cesium yttrium beryllium bromide CsYBe₂Br₈ in R3̄ / r2SCAN+rVV10 / n-type DOS effective mass: 8.3 mₑ / conduction band effective density of states Nc at 300 K: 6e+20 per cm³ / energy separation to the next conduction band: 0.01 eV / effective hole mass: 6.2 mₑ / mh* (DOS): 9.9 mₑ / NV (300 K): 7.8e+20 per cm³
sodium pentasulfide in Pnma / r2SCAN / n-type DOS effective mass: 3.4 mₑ / conduction band effective density of states Nc at 300 K: 1.6e+20 per cm³ / energy separation to the next conduction band: 0.00 eV / effective hole mass: 2.0 mₑ / mh* (DOS): 3.3 mₑ / NV (300 K): 1.5e+20 per cm³
AcAg(SeO₃)₂ in R3̄ / r2SCAN / n-type DOS effective mass: 8.3 mₑ / conduction band effective density of states Nc at 300 K: 6e+20 per cm³ / energy separation to the next conduction band: 0.63 eV / effective hole mass: 8.5 mₑ / mh* (DOS): 22 mₑ / NV (300 K): 2.5e+21 per cm³
TlV3O6(SeO3)2 in P63 / r2SCAN+rVV10 / n-type DOS effective mass: 16 mₑ / conduction band effective density of states Nc at 300 K: 1.7e+21 per cm³ / energy separation to the next conduction band: 0.00 eV / effective hole mass: 3.8 mₑ / mh* (DOS): 12 mₑ / NV (300 K): 1e+21 per cm³
Rb2Ag2US4 in C2/m / r2SCAN+rVV10 / n-type DOS effective mass: 2.4 mₑ / conduction band effective density of states Nc at 300 K: 9.6e+19 per cm³ / energy of the next same-spin conduction band above the lowest conduction band: 0.12 eV / E_CBM(opposite spin) − E_CBM: 0.77 eV / effective hole mass: 2.5 mₑ / mh* (DOS): 3.1 mₑ
K₄CoP₂S₈ in P1̄ / r2SCAN+rVV10 / n-type DOS effective mass: 8.1 mₑ / conduction band effective density of states Nc at 300 K: 5.8e+20 per cm³ / energy of the next same-spin conduction band above the lowest conduction band: 0.20 eV / mh* (DOS): 16 mₑ / NV (300 K): 1.6e+21 per cm³ / energy offset ΔE to the next same-spin valence band: 0.34 eV
KYGe₂O₆ in C2/c / r2SCAN / n-type DOS effective mass: 0.48 mₑ / conduction band effective density of states Nc at 300 K: 8.4e+18 per cm³ / energy separation to the next conduction band: 1.50 eV / effective hole mass: 6.0 mₑ / mh* (DOS): 6.7 mₑ / NV (300 K): 4.3e+20 per cm³
AgTaCl6 in R-3 / r2SCAN+rVV10 / n-type DOS effective mass: 4.5 mₑ / conduction band effective density of states Nc at 300 K: 2.4e+20 per cm³ / energy separation to the next conduction band: 0.19 eV / effective hole mass: 3.1 mₑ / mh* (DOS): 8.9 mₑ / NV (300 K): 6.6e+20 per cm³
rubidium silver zinc chloride RbAgZnCl₄ in P2₁/m / r2SCAN+rVV10 / n-type DOS effective mass: 0.41 mₑ / conduction band effective density of states Nc at 300 K: 6.6e+18 per cm³ / energy separation to the next conduction band: 1.29 eV / effective hole mass: 3.1 mₑ / mh* (DOS): 7.3 mₑ / NV (300 K): 5e+20 per cm³
LaNpBr6 in P-6 / r2SCAN+rVV10 / n-type DOS effective mass: 34 mₑ / conduction band effective density of states Nc at 300 K: 4.9e+21 per cm³ / energy of the next same-spin conduction band above the lowest conduction band: 0.00 eV / mh* (DOS): 24 mₑ / NV (300 K): 3e+21 per cm³ / energy offset ΔE to the next same-spin valence band: 0.00 eV
ordered Sr₃.₅Ca₀.₅RhO₆ in R32 / r2SCAN / n-type DOS effective mass: 5.6 mₑ / conduction band effective density of states Nc at 300 K: 3.4e+20 per cm³ / energy of the next same-spin conduction band above the lowest conduction band: 0.00 eV / E_CBM(opposite spin) − E_CBM: 2.29 eV / effective hole mass: 2.8 mₑ / mh* (DOS): 3.7 mₑ
K2CdZr3S8 in R3m / r2SCAN+rVV10 / n-type DOS effective mass: 2.2 mₑ / conduction band effective density of states Nc at 300 K: 8.1e+19 per cm³ / energy separation to the next conduction band: 0.00 eV / effective hole mass: 0.95 mₑ / mh* (DOS): 3.1 mₑ / NV (300 K): 1.3e+20 per cm³
rubidium indium rhodium oxide Rb₃In₃RhO₈ in R3̄m / r2SCAN / n-type DOS effective mass: 1.1 mₑ / conduction band effective density of states Nc at 300 K: 3e+19 per cm³ / energy of the next same-spin conduction band above the lowest conduction band: 2.28 eV / E_CBM(opposite spin) − E_CBM: 1.97 eV / effective hole mass: 5.0 mₑ / mh* (DOS): 4.3 mₑ
sodium silver fluoride Na₃Ag₅F₈ in R3̄m / r2SCAN / n-type DOS effective mass: 0.51 mₑ / conduction band effective density of states Nc at 300 K: 9.2e+18 per cm³ / energy separation to the next conduction band: 4.22 eV / effective hole mass: 1.5 mₑ / mh* (DOS): 8.1 mₑ / NV (300 K): 5.8e+20 per cm³
C₂₄H₃₄CoN₂O₁₀ in P1̄ / r2SCAN+rVV10 / n-type DOS effective mass: 8.4 mₑ / conduction band effective density of states Nc at 300 K: 6.1e+20 per cm³ / energy of the next same-spin conduction band above the lowest conduction band: 0.71 eV / E_CBM(opposite spin) − E_CBM: 0.74 eV / mh* (DOS): 17 mₑ / NV (300 K): 1.8e+21 per cm³
C₁₄H₁₄MnN₁₀ in P2₁/c / r2SCAN+rVV10 / n-type DOS effective mass: 3.4 mₑ / conduction band effective density of states Nc at 300 K: 1.5e+20 per cm³ / energy of the next same-spin conduction band above the lowest conduction band: 0.18 eV / effective hole mass: 21 mₑ / mh* (DOS): 16 mₑ / NV (300 K): 1.6e+21 per cm³
Rb₂Co(SeO₄)₂·6H₂O in P2₁/c / r2SCAN+U / n-type DOS effective mass: 0.51 mₑ / conduction band effective density of states Nc at 300 K: 9.2e+18 per cm³ / energy of the next same-spin conduction band above the lowest conduction band: 0.19 eV / E_CBM(opposite spin) − E_CBM: 0.02 eV / mh* (DOS): 16 mₑ / NV (300 K): 1.5e+21 per cm³
lanthanum(III) selenide in Pnma / r2SCAN+rVV10 / n-type DOS effective mass: 0.56 mₑ / conduction band effective density of states Nc at 300 K: 1.1e+19 per cm³ / energy separation to the next conduction band: 0.57 eV / effective hole mass: 0.80 mₑ / mh* (DOS): 0.90 mₑ / NV (300 K): 2.1e+19 per cm³
C₁₂H₁₂Br₂CuN₂O₃ in P1̄ / r2SCAN+rVV10 / n-type DOS effective mass: 19 mₑ / conduction band effective density of states Nc at 300 K: 2.1e+21 per cm³ / energy of the next same-spin conduction band above the lowest conduction band: 0.54 eV / mh* (DOS): 15 mₑ / NV (300 K): 1.4e+21 per cm³ / energy offset ΔE to the next same-spin valence band: 0.28 eV
rubidium thallium cobalt fluoride Rb₂TlCo₂F₇ in Imm2 / r2SCAN+U / n-type DOS effective mass: 37 mₑ / conduction band effective density of states Nc at 300 K: 5.8e+21 per cm³ / energy of the next same-spin conduction band above the lowest conduction band: 0.00 eV / effective hole mass: 36 mₑ / mh* (DOS): 31 mₑ / NV (300 K): 4.2e+21 per cm³
cesium manganese iodide Cs₃MnI₅ in I4/mcm / r2SCAN+U+rVV10 / n-type DOS effective mass: 3.1 mₑ / conduction band effective density of states Nc at 300 K: 1.4e+20 per cm³ / energy of the next same-spin conduction band above the lowest conduction band: 0.02 eV / E_CBM(opposite spin) − E_CBM: 0.40 eV / effective hole mass: 3.5 mₑ / mh* (DOS): 2.9 mₑ
calcium gallium phosphide Ca₁₁GaP₉ in Iba2 / r2SCAN / n-type DOS effective mass: 4.6 mₑ / conduction band effective density of states Nc at 300 K: 2.5e+20 per cm³ / energy separation to the next conduction band: 0.00 eV / effective hole mass: 0.52 mₑ / mh* (DOS): 0.54 mₑ / NV (300 K): 1e+19 per cm³
C6H18SSi2 in C2/c / r2SCAN+rVV10 / n-type DOS effective mass: 0.56 mₑ / conduction band effective density of states Nc at 300 K: 1e+19 per cm³ / energy separation to the next conduction band: 0.90 eV / effective hole mass: 8.1 mₑ / mh* (DOS): 13 mₑ / NV (300 K): 1.1e+21 per cm³
C₁₄H₁₅N₃OS₂ in P1̄ / r2SCAN+rVV10 / n-type DOS effective mass: 3.8 mₑ / conduction band effective density of states Nc at 300 K: 1.8e+20 per cm³ / energy separation to the next conduction band: 0.05 eV / effective hole mass: 21 mₑ / mh* (DOS): 11 mₑ / NV (300 K): 8.7e+20 per cm³
CaB₄S₇ in Pmn2₁ / r2SCAN / n-type DOS effective mass: 1.2 mₑ / conduction band effective density of states Nc at 300 K: 3.4e+19 per cm³ / energy separation to the next conduction band: 0.25 eV / effective hole mass: 1.9 mₑ / mh* (DOS): 4.0 mₑ / NV (300 K): 2e+20 per cm³
BaMnBr5 in C2/c / r2SCAN+U+rVV10 / n-type DOS effective mass: 7.7 mₑ / conduction band effective density of states Nc at 300 K: 5.4e+20 per cm³ / energy of the next same-spin conduction band above the lowest conduction band: 0.00 eV / effective hole mass: 1.5 mₑ / mh* (DOS): 2.1 mₑ / NV (300 K): 7.8e+19 per cm³
CaLaFeTiO₆ in Pc / r2SCAN+U / n-type DOS effective mass: 3.7 mₑ / conduction band effective density of states Nc at 300 K: 1.8e+20 per cm³ / energy of the next same-spin conduction band above the lowest conduction band: 0.00 eV / effective hole mass: 3.9 mₑ / mh* (DOS): 3.4 mₑ / NV (300 K): 1.6e+20 per cm³
manganese scandium nitride MnScN₂ in C2/m / r2SCAN / n-type DOS effective mass: 1.8 mₑ / conduction band effective density of states Nc at 300 K: 6.1e+19 per cm³ / energy of the next same-spin conduction band above the lowest conduction band: 0.75 eV / effective hole mass: 3.2 mₑ / mh* (DOS): 7.6 mₑ / NV (300 K): 5.3e+20 per cm³
Lu6WO12 in R-3 / r2SCAN / n-type DOS effective mass: 11 mₑ / conduction band effective density of states Nc at 300 K: 9e+20 per cm³ / energy separation to the next conduction band: 0.09 eV / effective hole mass: 3.7 mₑ / mh* (DOS): 11 mₑ / NV (300 K): 8.9e+20 per cm³
C₁₆H₁₂FeN₈ in C2/c / r2SCAN+rVV10 / n-type DOS effective mass: 8.8 mₑ / conduction band effective density of states Nc at 300 K: 6.6e+20 per cm³ / energy separation to the next conduction band: 0.00 eV / effective hole mass: 12 mₑ / mh* (DOS): 14 mₑ / NV (300 K): 1.3e+21 per cm³
rubidium calcium protactinium selenide Rb₂CaPaSe₄ in P2/m / r2SCAN+rVV10 / n-type DOS effective mass: 7.3 mₑ / conduction band effective density of states Nc at 300 K: 4.9e+20 per cm³ / energy of the next same-spin conduction band above the lowest conduction band: 0.10 eV / mh* (DOS): 24 mₑ / NV (300 K): 2.9e+21 per cm³ / energy offset ΔE to the next same-spin valence band: 1.52 eV
SrGaGeH in P3m1 / r2SCAN / n-type DOS effective mass: 1.1 mₑ / conduction band effective density of states Nc at 300 K: 3.1e+19 per cm³ / energy separation to the next conduction band: 0.96 eV / effective hole mass: 0.40 mₑ / mh* (DOS): 0.73 mₑ / NV (300 K): 1.6e+19 per cm³